{"compound": "B2 RuSc (110) surface", "system": "RuSc termination above RuSc", "method": "r²SCAN", "perpendicular relaxation of the outermost scandium atoms away from the slab's central plane [Å]": -0.04, "perpendicular relaxation of the outermost ruthenium atoms away from the slab's central plane [Å]": -0.05}
{"compound": "ZrScY2O", "space_group": "P4/mmm", "method": "r²SCAN", "magnitude of CQ(O) [MHz]": 1.09, "highest zero-field quadrupole resonance frequency of the O nuclei [MHz]": 0.328}
{"compound": "ordered LaGa0.125Al0.875O3", "space_group": "Pm-3m", "method": "r²SCAN", "bandgap pressure coefficient αP [meV/GPa]": 10.2, "calculated ∂Eg/∂(ln V) [eV]": -2.14, "K [GPa]": 211}
{"compound": "Ta4Mn3Fe", "space_group": "Pmmm", "method": "GGA-PBEsol", "D_calc [g/cc]": 14.17, "mean NN distance [Å]": 2.611, "a-axis lattice constant [Å]": 3.031, "lattice parameter b [Å]": 4.276, "unit-cell edge length c [Å]": 8.538, "avg. distance from Ta to its 8 NNs [Å]": 2.619}
{"compound": "ScAg5As", "space_group": "P4/mmm", "method": "SCAN+rVV10", "electronic DOS in a window of about ±0.2 eV centered on the Fermi energy [states/eV per atom]": 0.494}
{"compound": "Mg2In2S5", "space_group": "P-3m1", "method": "HSE", "calculated electronic band gap [eV]": 2.2}
{"compound": "PuMgK2Se4", "space_group": "P2/m", "method": "r2SCAN+rVV10", "calculated minimum vertical gap between the valence and conduction bands [eV]": 0.83}
{"compound": "C2H7O8P2Yb", "space_group": "P-1", "method": "r2SCAN+rVV10", "bulk modulus B0 [GPa]": 37}
{"compound": "KSm(SO4)2·H2O", "space_group": "P21/c", "system": "(100) surface, ending in O (out of OH) over O (out of SO), S (out of SO), O, H (out of OH) and O", "method": "r²SCAN", "surface formation energy [J/m2]": 0.5}
{"compound": "TiAlFeO5", "space_group": "Cmc2_1", "method": "r2SCAN+U", "elastic shear modulus [GPa]": 87.3, "modulus of elasticity in tension [GPa]": 229, "Poisson's ratio ν": 0.31, "D_calc [g/cc]": 4.05, "K [GPa]": 200, "universal anisotropic index": 0.34}
{"compound": "CoP2O7", "space_group": "P2_1/c", "method": "r2SCAN+U", "D_calc [g/cc]": 3.39, "ΔE vs. competing phases [meV/atom]": 129}
{"compound": "SrHfV2O8", "space_group": "C2/m", "method": "vdW-DF2", "min. optical phonon freq. at Γ (imag. as negative) [1/cm]": 46.43}
{"compound": "SnGaCu", "space_group": "R-3m", "method": "r²SCAN", "volume per atom [Å³/atom]": 19}
{"compound": "MoNb2HfC4", "space_group": "C2/m", "method": "r²SCAN", "volume per atom [Å³/atom]": 11}
{"compound": "Ta2VSiC4", "space_group": "P3m1", "method": "r²SCAN", "stiffness matrix element C33 [GPa]": 356.3, "stiffness matrix element C44 [GPa]": 67.09, "ν (Hill average)": 0.315, "polycrystalline longitudinal sound velocity [km/s]": 6.418, "speed of sound (shear waves, polycrystal) [km/s]": 3.336, "θD^el [K]": 480.2}
{"compound": "Ga4NAs2Sb", "space_group": "I-42m", "system": "at 0.5 gigapascals", "method": "r²SCAN", "volume per atom [Å³/atom]": 20}
{"compound": "Cu2Pd9W", "space_group": "P4/mmm", "method": "r²SCAN", "hyperbolic spectral bandwidth Δ(ħω) [eV]": 0.00, "average interband ε₂ between 800 and 2500 nm": 63}
{"compound": "CmVO4", "space_group": "I4_1/amd", "method": "r²SCAN", "formation energy relative to the convex hull [meV/atom]": 0.0, "cohesion energy [eV per atom]": 6.47, "D_calc [g/cc]": 7.03, "total magnetic moment [μB per formula unit]": 0.00, "formation energy with SOC [eV per atom]": -3.159}
{"compound": "Cd3Hg3SeTe5", "space_group": "P3m1", "method": "PBEsol+D3", "formation energy per atom [eV per atom]": -0.2}
{"compound": "K5O2Br", "space_group": "Cmcm", "method": "r2SCAN+rVV10", "mh* (∥ a) [m_e]": 8.6, "effective mass of holes in the c direction [m_e]": 17, "hole effective mass along [010] [m_e]": 31}
{"compound": "orthorhombic digallium triselenide", "space_group": "Imm2", "system": "hole-type charge carriers", "method": "HSE06 + spin-orbit coupling", "S (600 K, doping 1e+18 cm⁻³) [uV/K]": 634, "S (600 K, doping 1e+19 cm⁻³) [uV/K]": 436, "S (600 K, doping 1e+20 cm⁻³) [uV/K]": 241, "S (600 K, doping 1e+21 cm⁻³) [uV/K]": 71}
{"compound": "C4H8Br2O2Zn", "space_group": "P21/c", "method": "r2SCAN+rVV10", "formation energy relative to the convex hull [meV/atom]": 164, "cohesion energy [eV per atom]": 3.99, "D_calc [g/cc]": 2.59}
{"compound": "In4Ni2La3", "space_group": "C2/m", "method": "r²SCAN", "ratio of absorption cross-section to particle volume for a small sphere suspended in water at wavelengths of 400 to 700 nm [μm²/μm³]": 16, "ratio of absorption cross-section to particle volume for a small sphere suspended in water at wavelengths of 700 to 1350 nm [μm²/μm³]": 5.2}
{"compound": "ordered Cd0.5Zn0.5Se", "space_group": "Cm", "method": "r2SCAN + spin-orbit coupling", "intrinsic σ/τ at 900 K [×10¹⁸ per Ω m s]": 0.0020}
{"compound": "ordered Mg0.5Zn0.5SnAs2", "space_group": "I-4", "system": "Al dopant on a Zn site", "method": "r2SCAN+rVV10 with HSE06 band edges", "E(+1/0) - E_VBM [eV]": 0.97, "E_CBM - E(+1/0) [eV]": 0.01}
{"compound": "C15H13N5O", "space_group": "P-1", "method": "r2SCAN+rVV10 shifted to the HSE06 gap", "refractive index at 589 nm in a direction 31° from the a axis": 1.70, "refractive index at 589 nm in a direction 54° from the b axis": 1.79, "refractive index at 589 nm at 41° to the c axis": 1.85}
{"compound": "MgLa2CaO", "space_group": "P4/mmm", "method": "r2SCAN+rVV10", "nearest-neighbour bond length d(Ca–O) [Å]": 2.44, "nearest-neighbour bond length d(La–O) [Å]": 2.57, "nearest-neighbour bond length d(La–Mg) [Å]": 3.54}
{"compound": "Ir2AgF11", "space_group": "I4/mcm", "method": "HSE", "calculated minimum vertical gap between the valence and conduction bands [eV]": 1.75}
{"compound": "Fm-3m Rh(111) on P-3m1 SrZn2As2(0001)", "method": "r2SCAN+rVV10 with HSE06 band edges", "remark": "this method failed a lab check: a barrier's change between two metals on one substrate", "n-type Schottky barrier [eV]": 0.42, "p-type Schottky barrier [eV]": 0.67}
{"compound": "CuRu2W", "space_group": "Ama2", "method": "HSE", "calculated electronic band gap [eV]": 0.0}
{"compound": "Nb4C3N", "space_group": "P4/mmm", "method": "PET-MAD-S 1.6 (machine-learned potential)", "min. optical phonon freq. at Γ (imag. as negative) [1/cm]": 58.89}
{"compound": "Ag2K3Cl7", "space_group": "I4/mmm", "method": "r2SCAN+rVV10", "K 3p orbital occupancy per atom": 6.0, "occupied K 3p band centre relative to EF [eV]": -12.58, "Ag 4d orbital occupancy per atom": 9.5, "occupied Ag 4d band centre relative to EF [eV]": -3.71, "Cl 3p orbital occupancy per atom": 5.6, "occupied Cl 3p band centre relative to EF [eV]": -2.40}